Q: What does SevenNet-l3i5 (machine-learned potential) give for YCuInAl4 (P4/mmm)?
A: The lowest optical phonon at the zone centre (negative if imaginary) is 19.37 cm⁻¹.

Task: estimate the PET-OMAD-S+D3(BJ) (machine-learned potential) result for ordered Hg0.6Zn0.4Te (I-4m2).
Answer: lowest optical phonon at the zone centre (negative if imaginary) 10.89 cm⁻¹

Q: What does optPBE-vdW give for ZrTa2C (Cmmm) (+1% isotropic strain within the (001) plane)?
A: The lowest optical phonon at the zone centre (negative if imaginary) is 106.2 cm⁻¹.

Q: What does rVV10 give for Sc2GeTe4 (R-3m)?
A: The lowest optical phonon at the zone centre (negative if imaginary) is 14.68 cm⁻¹.

Task: estimate the r2SCAN result for Nb3Rh (Pm-3n) ((001) biaxial strain, ε_∥ = +1.5%, ε_⊥ = 0).
Answer: lowest optical phonon at the zone centre (negative if imaginary) 102.3 cm⁻¹

Q: What does r2SCAN give for ordered BeS0.5Se0.5 (P-4m2) (at 1.5 GPa)?
A: The lowest optical phonon at the zone centre (negative if imaginary) is 192.1 cm⁻¹.

Q: What does PBEsol give for Be4ZnSe5 (R3m)?
A: The lowest optical phonon at the zone centre (negative if imaginary) is 47.41 cm⁻¹, the mean electronic relative permittivity is 6.332, the mean lattice thermal conductivity at 300 K is 30.22 W/(m K), the lattice thermal conductivity across the c axis at 300 K is 37.68 W/(m K), the mean lattice thermal conductivity at 300 K with a single isotope of each element is 39.25 W/(m K) and the long-wavelength refractive index (mean over directions) is 2.516.

Task: estimate the rVV10 result for H2AlI5 (P1).
Answer: lowest optical phonon at the zone centre (negative if imaginary) 31.20 cm⁻¹